First-principles data

YK3B2O6 (Pnnm), substitutional aluminum impurity at the boron site (Al_B), 12.5% Al-doped | DD-RSH-CAM | theoretical widest DOS gap near the Fermi level EF 6.986 eV | theoretical occupied-unoccupied gap 6.986 eV